First-principles data

MgCdZn2S4 in I-42m by r2SCAN => volume of the unit cell 346.2 Å³, number of formula units Z 2, volume per atom 21.64 Å³
VSb₂Se₇ in P-1 by r2SCAN+rVV10 => conventional cell volume (Z = 6) 1594 Å³
Ti₄AlInN₂ in P-6m2 by PET-OMAD-S (machine-learned potential) => cell volume V (8 atoms) 107.5 Å³, volume per atom 13.44 Å³
BaNi₂F₆ in Pnma by r2SCAN => unit cell volume (Z = 4) 498.2 Å³, volume per atom 13.84 Å³
needle-like SrHfSe3 in Pnma by r2SCAN+rVV10 => conventional cell volume (Z = 4) 521.4 Å³
WPt₆Ga in P4/mmm by PBEsol => cell volume V 119.7 Å³, number of atoms in the cell 8
Hf₃TiP₄ in P3m1 by HSE06 => conventional cell volume (8 atoms) 137.8 Å³
HfVAl₂ in P4/mmm by r2SCAN+SOC => cell volume V 65.22 Å³, number of atoms in the cell 4, volume per atom 16.30 Å³